Pb2Ti3O8 [C2/m] | r2SCAN | magnetic moment 0.00 μB/formula unit
Ti2Mn2AlGa3 [I4mm] | PBEsol (remark: another spin order may be lower) | magnetic moment 4.78 μB/formula unit
SrCu2ThTe4 [P-3m1] | HSEsol | magnetic moment 0.00 μB/formula unit
Gd2Cu2In [P4/mbm] | r2SCAN | magnetic moment 15.27 μB/formula unit
Sr4V4O11 [C2] | r2SCAN | magnetic moment 0.00 μB/formula unit
CaMgGe [Pnma] | r2SCAN | magnetic moment 0.00 μB/formula unit
WAl [P4/nmm] | r2SCAN | magnetic moment 0.00 μB/formula unit
CuFeBr2I2 [P1] | r2SCAN | magnetic moment 0.00 μB/formula unit
CuMoS2 [P1] | r2SCAN+rVV10 | magnetic moment 0.00 μB/formula unit
W2SiS6 [Aem2] | r2SCAN+rVV10 | magnetic moment 0.00 μB/formula unit
Fe3NiP2 [P-62m] | r2SCAN | magnetic moment 0.00 μB/formula unit
Cs2RbAg3P2 [R-3m] | r2SCAN | magnetic moment 0.00 μB/formula unit
ScHf(CN2)2N [P2_1/m] | r2SCAN+rVV10 | magnetic moment 0.00 μB/formula unit
Hf2Mn3Ge [P6_3/mmc] | r2SCAN | magnetic moment 0.00 μB/formula unit
Gd3Sc2Ga3O12 garnet | r2SCAN (remark: the magnetic order is undecided) | magnetic moment 0.00 μB/formula unit
Li2ReBr6 [R-3] | r2SCAN (remark: not the ground state) | magnetic moment 3.00 μB/formula unit